Pd$_2$GdCaAs$_2$ in P6$_3$/mmc / DFT (r2SCAN) (remark: the magnetic order is undecided) / total magnetic moment 0.00 μB per formula unit
matlockite-type BaClF in P4/nmm / DFT (r2SCAN) / magnetic moment per formula unit 0.00 μB